Simulation summary

Li$_{2}$MnF$_{4}$ (Cmmm); DFT (PBE); unit cell volume (14 atoms): 163.4 Å³; volume per atom: 11.67 Å³
C$_{3}$H$_{10}$BF$_{4}$N (P2$_{1}$/m); r2SCAN+rVV10; unit cell volume: 313.9 Å³; number of formula units Z: 2
ZrCo6Ge3Si3 (P-6m2); r2SCAN meta-GGA; unit cell volume (Z = 1): 160.1 Å³; volume per atom: 12.32 Å³
Sr$_{2}$SnGeSe$_{4}$ (P2/m); r2SCAN+rVV10; unit cell volume: 222.3 Å³; number of formula units Z: 1; volume per atom: 27.79 Å³
La$_{2}$Pt$_{2}$In (P4/mbm); SevenNet-0 (machine-learned potential); unit cell volume: 251.0 Å³; number of formula units Z: 2
Ni$_{5}$O$_{8}$ (C2/m); r2SCAN+U; unit cell volume (26 atoms): 246.0 Å³
Cr4ZrN5 (I4/m); DFT (PBEsol); unit cell volume (20 atoms): 184.8 Å³
Pb$_{2}$MgS$_{2}$Se (P$\bar{3}$m1); DFT (PBEsol); unit cell volume (6 atoms): 142.7 Å³
Sc$_{2}$GaP (R$\bar{3}$m); r2SCAN+SOC; unit cell volume (hexagonal axes): 241.5 Å³; number of formula units Z: 3
Cu$_{11}$O$_{3}$ (Cmme); r2SCAN meta-GGA; unit cell volume: 1370 Å³; number of formula units Z: 8; volume per atom: 12.23 Å³
Ag$_{2}$MoO$_{3}$(SeO$_{3}$) (P6$_{3}$); r2SCAN+U; unit cell volume: 289.4 Å³; number of atoms in the cell: 20
TaNb$_{2}$C$_{3}$ (I4/mmm); SevenNet-l3i5 (machine-learned potential); unit cell volume (12 atoms): 136.5 Å³
W2NbS4Se2 (Cm); PBE+D3(BJ); unit cell volume (18 atoms): 333.6 Å³
C$_{6}$H$_{8}$F$_{4}$Hg$_{2}$N$_{2}$ (P$\bar{1}$); r2SCAN+D3(BJ); unit cell volume (22 atoms): 216.3 Å³; volume per atom: 9.830 Å³
ZnGaPS (R3m); SevenNet-l3i5 (machine-learned potential); unit cell volume (hexagonal axes): 247.5 Å³; number of formula units Z: 3; volume per atom: 20.62 Å³
H8SiBC4N (P-1); r2SCAN+D4; unit cell volume (Z = 2): 290.4 Å³; volume per atom: 9.680 Å³
In$_{6}$GaAlP$_{8}$ (R3m); PET-OMAD-S (machine-learned potential); unit cell volume (hexagonal axes, 48 atoms): 1157 Å³
NiSi(BO$_{3}$)$_{2}$ (R$\bar{3}$); r2SCAN+U; unit cell volume (hexagonal axes): 242.4 Å³; number of atoms in the cell: 30
Os$_{2}$P$_{2}$NF (Pc); DFT (PBE); unit cell volume (12 atoms): 159.6 Å³
In$_{4}$GeSb$_{2}$Te (I$\bar{4}$2m); r2SCAN meta-GGA; unit cell volume (Z = 2): 544.0 Å³; volume per atom: 34.00 Å³
delafossite PtCoO$_{2}$; DFT (PBEsol); unit cell volume (hexagonal axes, 12 atoms): 121.1 Å³
SnICl (Pmn21); rev-vdW-DF2; unit cell volume (12 atoms): 400.6 Å³
CaScCuSe$_{3}$ (P2$_{1}$/m); r2SCAN meta-GGA; unit cell volume (Z = 2): 266.1 Å³
LiYSe2 (R-3m); PET-OMAD-S (machine-learned potential); unit cell volume (hexagonal axes): 266.6 Å³; number of atoms in the cell: 12